First-principles data

formula; symmetry; case; functional; longitudinal electron mobility (∥ E, Monte Carlo) [cm² V⁻¹ s⁻¹]
MgBe4TeSe4; I-4; bands: hse06, direction: fastest, kelvin: 300, field: 100, length: 50; ensemble Monte Carlo (on r2SCAN's valleys corrected by HSE06); 360
AgMgBeAlTe₄; I-4, No. 82; bands: hse06, direction: fastest, kelvin: 300, field: 100, length: 50; ensemble Monte Carlo (on r2SCAN's valleys corrected by HSE06); 310